DFT results

formula  space group  case  functional  remark  energy of formation [eV/atom]  expt.
rhombohedral Al3CO2  #166  -  r2SCAN+rVV10  -  -1.6  -
Hf3B  Pmn21  -  r²SCAN  -  -0.4  -
orthorhombic Bi6Cr2O15  #37  -  r²SCAN  -  -1.6  -
tetragonal Ti4Pt4PbSi3  #121  -  SCAN  doubtful: it includes the strain energy of another functional's geometry  -1.1  -
B2 ScAl  Pm-3m  -  r²SCAN  -  -0.5  -
InB3N2As2  P-6m2  -  rev-vdW-DF2  -  2.2  -
hexagonal ZrPd2Zn3  #191  -  r²SCAN  -  -0.5  -
triclinic Cu2TiO4  #1  -  r²SCAN  -  -1.8  -
AgCuSnSe4  Imma  -  r²SCAN  -  -0.2  -
LiScPb2O6  R3  -  GGA-PBEsol  -  -1.7  -
monoclinic Li2WO3(TeO3)  #14  -  PBE+D3  -  -1.9  -
hexagonal Mn3Co3GeSiP  #174  -  r²SCAN  -  -0.4  -
cubic CaMgGe  #216  -  GGA-PBEsol  -  -0.5  -
monoclinic NbIrTe4  #10  treated as non-magnetic  r2SCAN+rVV10  -  -0.3  -
orthorhombic HfAu3  #59  -  AM05  -  -0.5  -
cubic Ag3Cu  #221  -  RPA@r2SCAN  -  0.1  -
rhombohedral Hg4SSe2Te  #160  -  r²SCAN  -  -0.2  -
triclinic Mg3CdIn5Ga3S16  #1  -  r²SCAN  -  -1.0  -
hexagonal ZnMoN2  #194  -  r²SCAN  -  -0.4  -
B1 DyAs  -  -  rVV10  -  -1.5  formation enthalpy -78.1 kcal/mol (NaCl structure)
trigonal Ge2Si5As  #164  -  r2SCAN+D4  -  0.0  -
tetragonal CoNi3Ga4  #139  -  r²SCAN  -  -0.3  -
Ti3IrCo2  P-3m1  -  r²SCAN  doubtful: it includes the strain energy of another functional's geometry  -0.6  -
hexagonal Pt2Ge3  #194  -  r2SCAN-L  -  -0.3  -
triclinic PtTa2Te6  #2  -  rev-vdW-DF2  doubtful: it relaxed to a cell whose proportions differ from the given one's by over 8%  -0.3  -
monoclinic K2SnHfSe4  #10  -  r2SCAN+SOC  -  -1.3  -
orthorhombic Sc3GaInN5  #44  -  r2SCAN+SOC  doubtful: it includes the strain energy of another functional's geometry  -1.3  -
orthorhombic Dy2S2ICl  #25  -  r2SCAN+rVV10  -  -2.3  -
BaGa2B2O7  Cmcm  -  GGA-PBEsol  -  -2.4  -
rhombohedral SnSi3CGe3  #160  -  r2SCAN-L  doubtful: it includes the strain energy of another functional's geometry  0.2  -
rhombohedral Sr3Pm3TlSnN2  #166  -  r2SCAN+rVV10  -  -1.0  -
gamma(H)-Bi2MoO6  -  -  r2SCAN+rVV10, corrected for spin-orbit coupling  -  -1.7  -